non-crystalline SiN1.333, Pb-for-Si substitution by DFT-HSE06 (remark: this method missed its lab check in oxides; a learned potential made the glass) => site-to-site standard deviation of the vertical transition level (-1 → -2) relative to the valence band maximum 0.28 eV
non-crystalline SiO2, Os-for-Si substitution by DFT-HSE06 (remark: this method missed its lab check; a learned potential made the glass; HSE06 spreads holes too much in silica) => site-to-site standard deviation of the vertical transition level (+2 → +1) relative to the valence band maximum 0.38 eV, site-to-site standard deviation of the vertical transition level (+1 → 0) relative to the valence band maximum 0.21 eV, site-to-site standard deviation of the vertical transition level (0 → +1) relative to the valence band maximum 0.33 eV, site-to-site standard deviation of the vertical transition level (0 → -1) relative to the valence band maximum 0.31 eV, site-to-site standard deviation of the vertical transition level (-1 → 0) relative to the valence band maximum 0.09 eV, site-to-site standard deviation of the vertical transition level (-2 → -1) relative to the valence band maximum 0.75 eV
non-crystalline ZrSiO4, C-for-Si substitution by DFT-HSE06 (remark: this method missed its lab check; a learned potential made the glass; only 3 of 6 sites gave a value) => site-to-site standard deviation of the vertical transition level (+1 → 0) relative to the valence band maximum 0.54 eV, site-to-site standard deviation of the vertical transition level (-1 → 0) relative to the valence band maximum 1.31 eV, site-to-site standard deviation of the vertical transition level (-1 → -2) relative to the valence band maximum 0.57 eV
non-crystalline Al2O3, interstitial Al by DFT-HSE06 (remark: this method missed its lab check; a learned potential made the glass; only 2 of 6 sites gave a value) => site-to-site standard deviation of the vertical transition level (+2 → +1) relative to the valence band maximum 0.53 eV
non-crystalline InGaZnO4, C-for-Ga substitution by DFT-HSE06 (remark: this method missed its lab check; a learned potential made the glass; only 2 of 6 sites gave a value) => site-to-site standard deviation of the vertical transition level (-1 → 0) relative to the valence band maximum 0.09 eV
non-crystalline In2O3, Ca-for-In substitution by DFT-HSE06 (remark: this method missed its lab check; a learned potential made the glass; often inside a band) => site-to-site standard deviation of the vertical transition level (0 → -1) relative to the valence band maximum 0.09 eV